r²SCAN+rVV10 predicts that Ca2YPaSb4 in P2/m has a theoretical direct gap Eg^dir of 0.39 eV and a theoretical E_gap with SO coupling of 0.26 eV.
r²SCAN gives Y2ScIrW2O12 in P21 a heat of formation of -2.81 eV/atom.
HSE06 predicts that the (11-20) surface of 2H-AgCoO2 in P63/mmc (ending in AgCoO2 over AgCoO2, from the bulk band edges) has a surface electron affinity χ of 3.31 eV.
r²SCAN+U predicts that MnP4O11 in P21/c has a per-atom electron population of the occupied Mn(3d) states of 5.1, a Mn 3d-band center vs. VBM (occupied states) of -1.52 eV, a per-atom electron population of the occupied P(3p) states of 1.0, a P 3p-band center vs. VBM (occupied states) of -7.26 eV, a per-atom electron population of the occupied O(2p) states of 4.8 and an O 2p-band center vs. VBM (occupied states) of -4.70 eV.
r²SCAN gives epsilon-CFe2 in P-31m a shortest Fe–C bond length of 1.92 Å.
r²SCAN with HSE06 band edges predicts that a nitrogen-for-selenium substitution (NSe) in rhombohedral AlAsSeZn in R3m (at the chemical potential limit most favorable to the defect) has an E_form at the VBM (q = 0) of 3.34 eV and an E_form at the VBM (q = -1) of 3.42 eV.
HSE06 predicts that rhombohedral B3Na3O9Sc2 in R-3c has a theoretical direct gap Eg^dir of 5.39 eV and a theoretical E_gap with SO coupling of 5.39 eV.
HSE06 predicts that the complex formed by a barium-for-hafnium substitution and a calcium-for-hafnium substitution (BaHf–CaHf) in monoclinic HfO2 has a spin magnetic moment in the -4 charge state of 0 μ_B.